compound & symmetry & case & functional & remark & result \\
\hline
Hf5Fe4Pd & P4/mmm & (101) surface, 12.1 Å film & r2SCAN meta-GGA & - & mean nearest-neighbor separation 2.607 Å; slab thickness d between the centres of the outermost atoms 11.15 Å; minimum nearest-neighbour distance 2.445 Å \\
CaPt2GeSi & P4/nmm & - & r2SCAN meta-GGA & - & mean Bader atomic volume of calcium 13.2 Å3; mean Bader atomic volume of platinum 24.4 Å3; mean Bader atomic volume of germanium 16.3 Å3; mean Bader atomic volume of silicon 12.0 Å3 \\
Ca2IrO3 & Immm & - & SevenNet-0 (machine-learned potential) & - & heat of formation -2.02 eV atom⁻¹ \\
CrTiVS4 & Cm & - & r²SCAN shifted to the HSE06 gap & - & computed absorption onset energy minus bandgap 0.24 eV; direct-transition absorption onset at α = 10 × 10⁴ cm⁻¹ 1.56 eV; ideal solar conversion efficiency of a 0.5 micron thick PV cell without phonon-assisted absorption 25.4 % \\
orthorhombic La2Mg2In3 & Cmcm & - & r2SCAN meta-GGA & - & n(In 5p) per atom summed over filled states 2.7; normalized first moment of the occupied In 5p projected density of states about E_F -1.62 eV \\
monoclinic LaScPd2InGa & P2/m & periodic 1/1 multilayer & r2SCAN meta-GGA & - & computed energy gap 0.00 eV \\
cubic Ca2ZnGe & Fm-3m & - & GGA-PBEsol & without LO-TO splitting & highest Γ-point phonon frequency 194 cm^-1 \\
SrMo6Te6 & P-6 & - & r²SCAN+rVV10 & - & absorption cross section per unit volume of a small sphere in water from 400 to 700 nm 6.9 μm²/μm³; absorption cross section per unit volume of a small sphere in water from 700 to 1350 nm 1.8 μm²/μm³ \\
HoMnGe & Pnma & - & r2SCAN meta-GGA & - & n(Ge 4p) per atom summed over filled states 3.4; normalized first moment of the occupied Ge 4p projected density of states about E_F -2.77 eV \\
orthorhombic Ce2PaO6 & Immm & - & HSE06 hybrid DFT & - & size of the largest magnetic moment inside any cerium atomic sphere 0.50 Bohr magnetons \\
tetragonal TiNbCo4Ag2 & P-4m2 & - & PBEsol+DMFT & - & largest long-lived d-shell local moment in the paramagnetic state 0.330 Bohr magnetons; maximum equal-time d-shell moment 1.767 Bohr magnetons \\
orthorhombic Zr3Pd & Cmcm & - & r2SCAN meta-GGA & - & resistivity–mean free path product along the worst axis 25.2 ×10⁻¹⁶ Ω m² \\
monoclinic Rh3IrGe4 & Pm & - & r2SCAN meta-GGA & - & shear modulus 64.5 GPa; elastic modulus 172 GPa; ν 0.33; ρ_calc 10.8 g/cm^3; inverse volume compressibility 159 GPa; universal anisotropy index A^U 2.3 \\
cubic LaZrAl4 & F-43m & - & r2SCAN meta-GGA & - & principal EFG component V_zz at the La site 0.00 ×10²¹ V/m²; principal EFG component V_zz at the Zr site 0.00 ×10²¹ V/m²; principal EFG component V_zz at the Al site 0.97 ×10²¹ V/m²; η of the EFG at Al 0.00; unsigned quadrupole coupling constant (QCC) of Al 3.44 MHz; Al NQR frequency ν_NQR (highest line) 1.03 MHz \\
monoclinic CrNbSe4S & P21/m & - & r²SCAN+rVV10 & - & mean phonon frequency ⟨ω⟩ for Cr atoms 213 cm^-1; mean phonon frequency ⟨ω⟩ for Nb atoms 202 cm^-1; mean phonon frequency ⟨ω⟩ for Se atoms 152 cm^-1; mean phonon frequency ⟨ω⟩ for S atoms 290 cm^-1 \\
wurtzite GaN & - & H_{i}-F_{i} associate & r2SCAN meta-GGA & F_i–H_i can rearrange into a lower defect & ε(+/0) − E_v -0.41 eV \\
wurtzite AlAs & P63mc & V_{As}, at the chemical potential limit most favorable to the defect & r²SCAN with HSE06 band edges & further charges may be stable & E_f(q = -3, E_F = E_VBM) 8.64 eV \\
monoclinic Gd2O3 & - & - & r2SCAN meta-GGA & - & maximum local magnetic moment 6.85 Bohr magnetons; magnetisation μ_0M 0.00 T; ferromagnetic stabilization energy relative to the lowest competing magnetic order -4.9 meV per magnetic atom \\
In2Al5As4Sb3 & R3m & - & HSE06 hybrid DFT & - & computed direct band gap 0.311 eV \\
Na2Cu2ZrS4 & C2/m & (010) surface, ending in Na2Cu2ZrS4 over Na2Cu2ZrS4 & r2SCAN meta-GGA & - & half the trace of the surface stress tensor (tensile positive) 0.0 N/m \\
trigonal Rb3Cd2MnBr9 & P-3m1 & - & r²SCAN+U+rVV10 shifted to the HSE06 gap & - & computed absorption onset energy minus bandgap 0.98 eV; direct-transition absorption onset at α = 10 × 10⁴ cm⁻¹ 4.31 eV; direct absorption coefficient at 589 nm 0.00 per μm; ideal solar conversion efficiency of a 0.5 micron thick PV cell without phonon-assisted absorption 2.8 % \\
VPd2/GaN(10-10) interface & - & - & r²SCAN with HSE06 band edges & this method failed its lab check & Schottky barrier to the conduction band 0.61 eV; Schottky barrier to the valence band 2.54 eV \\
triclinic AgMnPO4 & P-1 & - & r²SCAN+U and HSE06 & - & frequency of the strongest IR mode 977 cm^-1; infrared intensity I_IR of the strongest IR-active phonon 674 km/mol; sum of IR intensities 4380 km/mol; ω_LO,max 1146 cm^-1 \\
hexagonal CaAlAsO & P63mc & V_{O}^{0}, 32-atom supercell, elemental reference states & SevenNet-l3i5 (machine-learned potential) & - & formation energy E_f 5.33 eV \\